Computed values

Task: estimate the r2SCAN+rVV10 with HSE06 band edges result for orthorhombic SiSe2(110)/orthorhombic Na2PtO2(011).
Answer: ΔEv (SiSe2 relative to Na2PtO2) -1.63 eV and ΔEc (SiSe2 relative to Na2PtO2) -2.16 eV

Q: What does r2SCAN+rVV10 with HSE06 band edges give for R3m InSe(0001) on I41/amd GdVO4(100) (remark: 4f levels left out)?
A: The ΔEv (InSe relative to GdVO4) is 2.75 eV and the ΔEc (InSe relative to GdVO4) is -0.59 eV.

Task: estimate the r2SCAN+rVV10 with HSE06 band edges result for zinc-blende AlSb(110)/cubic GeTe(100).
Answer: ΔEv (AlSb relative to GeTe) -0.410 eV and ΔEc (AlSb relative to GeTe) 0.863 eV

Q: What does r2SCAN+rVV10 with HSE06 band edges give for orthorhombic ScAlN2(110) [wurtzite (10-10)]/hexagonal CdS(11-20)?
A: The ΔEv (ScAlN2 relative to CdS) is -0.01 eV and the ΔEc (ScAlN2 relative to CdS) is 2.01 eV.

Task: estimate the r2SCAN+rVV10 with HSE06 band edges result for trirutile ZnSb2O6(101)/orthorhombic Si2N2O(110).
Answer: ΔEv (ZnSb2O6 relative to Si2N2O) -1.47 eV and ΔEc (ZnSb2O6 relative to Si2N2O) -5.30 eV

Q: What does r2SCAN+rVV10 with HSE06 band edges give for cubic AlAs(110)/cubic ScN(100)?
A: The ΔEv (AlAs relative to ScN) is 0.296 eV and the ΔEc (AlAs relative to ScN) is 1.35 eV.

Q: What does r2SCAN+rVV10 with HSE06 band edges give for orthorhombic La3TaO7(100)/tetragonal WO3(001)?
A: The ΔEv (La3TaO7 relative to WO3) is 1.26 eV and the ΔEc (La3TaO7 relative to WO3) is 4.52 eV.

Task: estimate the r2SCAN+rVV10 with HSE06 band edges result for cubic CdF2(111)/hexagonal InGaO3(0001).
Answer: ΔEv (CdF2 relative to InGaO3) -2.53 eV and ΔEc (CdF2 relative to InGaO3) -0.599 eV

Task: estimate the r2SCAN+rVV10 with HSE06 band edges result for orthorhombic SrBi2Ta2O9(100)/cubic CaS(100).
Answer: ΔEv (SrBi2Ta2O9 relative to CaS) -1.38 eV and ΔEc (SrBi2Ta2O9 relative to CaS) -1.04 eV

Q: What does HSE06 give for chalcopyrite ZnSnSb2(100)/zinc-blende AlSb(100), lattice match 2 (remark: not checked against measurements)?
A: The ΔEv (ZnSnSb2 relative to AlSb) is 0.49 eV and the ΔEc (ZnSnSb2 relative to AlSb) is -0.70 eV.

Q: What does r2SCAN+rVV10 with HSE06 band edges give for orthorhombic BaPdS2(010)/InSe(0001) [P63/mmc]?
A: The ΔEv (BaPdS2 relative to InSe) is 0.517 eV and the ΔEc (BaPdS2 relative to InSe) is 0.598 eV.

Q: What does r2SCAN+rVV10 with dielectric-dependent hybrid r2SCAN band edges give for tetragonal ZnSiAs2(110)/zinc-blende BeTe(110) (remark: not checked against measurements)?
A: The ΔEv (ZnSiAs2 relative to BeTe) is 0.28 eV and the ΔEc (ZnSiAs2 relative to BeTe) is -0.67 eV.

Task: estimate the r2SCAN+rVV10 with HSE06 band edges result for tetragonal TeO2(101)/hexagonal AlN(10-10).
Answer: ΔEv (TeO2 relative to AlN) -0.90 eV and ΔEc (TeO2 relative to AlN) -2.42 eV

Task: estimate the r2SCAN+rVV10 with HSE06 band edges result for hexagonal NaO(10-10)/PbFCl-type BaHCl(001).
Answer: ΔEv (NaO relative to BaHCl) 0.00 eV and ΔEc (NaO relative to BaHCl) -0.46 eV

Q: What does r2SCAN+rVV10 with HSE06 band edges give for monoclinic Bi2In4S9(001)/orthorhombic V2MoO8(010)?
A: The ΔEv (Bi2In4S9 relative to V2MoO8) is 1.15 eV and the ΔEc (Bi2In4S9 relative to V2MoO8) is 1.51 eV.

Q: What does r2SCAN+rVV10 with HSE06 band edges give for tetragonal Sr4As2O(001)/cubic BaSnO3(100)?
A: The ΔEv (Sr4As2O relative to BaSnO3) is 3.33 eV and the ΔEc (Sr4As2O relative to BaSnO3) is 2.49 eV.

Task: estimate the r2SCAN+rVV10 with HSE06 band edges result for P21/c LaVO4(010) on I-42d CdGeAs2(110).
Answer: ΔEv (LaVO4 relative to CdGeAs2) -4.02 eV and ΔEc (LaVO4 relative to CdGeAs2) 0.65 eV

Q: What does r2SCAN+rVV10 with HSE06 band edges give for trigonal CaZn2P2(10-11)/orthorhombic Sb2Se3(100)?
A: The ΔEv (CaZn2P2 relative to Sb2Se3) is 1.09 eV and the ΔEc (CaZn2P2 relative to Sb2Se3) is 1.25 eV.

Q: What does r2SCAN+rVV10 with HSE06 band edges give for hexagonal BeO(11-20)/trigonal SrMg2Bi2(10-11)?
A: The ΔEv (BeO relative to SrMg2Bi2) is -5.84 eV and the ΔEc (BeO relative to SrMg2Bi2) is 3.19 eV.

Q: What does r2SCAN+rVV10 with HSE06 band edges give for h-YInO3(10-10)/cubic PbSe(100)?
A: The ΔEv (YInO3 relative to PbSe) is -2.69 eV.

Q: What does r2SCAN+rVV10 with HSE06 band edges give for orthorhombic BaMgF4(010)/mullite-type Bi2Al4O9(100)?
A: The ΔEv (BaMgF4 relative to Bi2Al4O9) is -2.94 eV and the ΔEc (BaMgF4 relative to Bi2Al4O9) is 2.67 eV.

Task: estimate the r2SCAN+rVV10 with HSE06 band edges result for cubic GeTe(100)/6H SiC(10-10).
Answer: ΔEv (GeTe relative to SiC) 2.01 eV and ΔEc (GeTe relative to SiC) -0.62 eV

Q: What does r2SCAN+rVV10 with HSE06 band edges give for trigonal GaPO4(0001)/hexagonal WS2(0001)?
A: The ΔEv (GaPO4 relative to WS2) is -2.75 eV and the ΔEc (GaPO4 relative to WS2) is 2.46 eV.

Q: What does r2SCAN+rVV10 with HSE06 band edges give for InSe(0001) [P63/mmc]/rhombohedral Ba2PCl(0001)?
A: The ΔEv (InSe relative to Ba2PCl) is -1.03 eV and the ΔEc (InSe relative to Ba2PCl) is -1.72 eV.

Q: What does r2SCAN+rVV10 with HSE06 band edges give for orthorhombic MoO3(100)/monoclinic Lu2WO6(100)?
A: The ΔEv (MoO3 relative to Lu2WO6) is -1.72 eV and the ΔEc (MoO3 relative to Lu2WO6) is -3.26 eV.

Q: What does r2SCAN+rVV10 with HSE06 band edges give for tetragonal PdSe(001)/tetragonal CaHI(001)?
A: The ΔEv (PdSe relative to CaHI) is 1.55 eV and the ΔEc (PdSe relative to CaHI) is -1.46 eV.

Q: What does r2SCAN+rVV10 with HSE06 band edges give for monoclinic ZrS3(001)/orthorhombic MoO3(100)?
A: The ΔEv (ZrS3 relative to MoO3) is 2.56 eV and the ΔEc (ZrS3 relative to MoO3) is 1.32 eV.

Task: estimate the r2SCAN+rVV10 with HSE06 band edges result for rhombohedral ZnPdF6(0001)/cubic Si(111).
Answer: ΔEv (ZnPdF6 relative to Si) -2.59 eV and ΔEc (ZnPdF6 relative to Si) 0.20 eV

Task: estimate the r2SCAN+rVV10 with HSE06 band edges result for rhombohedral NaInS2(10-14)/tetragonal CdZnTe2(100) [zincblende (110)].
Answer: ΔEv (NaInS2 relative to CdZnTe2) -1.84 eV and ΔEc (NaInS2 relative to CdZnTe2) -0.57 eV

Q: What does r2SCAN+rVV10 with HSE06 band edges give for rhombohedral ZnSnF6(01-12)/ferroelectric orthorhombic ZrO2(210)?
A: The ΔEv (ZnSnF6 relative to ZrO2) is -2.56 eV and the ΔEc (ZnSnF6 relative to ZrO2) is -1.73 eV.

Q: What does r2SCAN+rVV10 with HSE06 band edges give for fluorite ThO2(110)/tetragonal Bi2O2Se(103)?
A: The ΔEv (ThO2 relative to Bi2O2Se) is -1.53 eV and the ΔEc (ThO2 relative to Bi2O2Se) is 3.56 eV.

Task: estimate the r2SCAN+rVV10 with HSE06 band edges result for tetragonal Cu2CdSiTe4(001)/brownmillerite Ba2In2O5(100).
Answer: ΔEv (Cu2CdSiTe4 relative to Ba2In2O5) 0.840 eV and ΔEc (Cu2CdSiTe4 relative to Ba2In2O5) -0.200 eV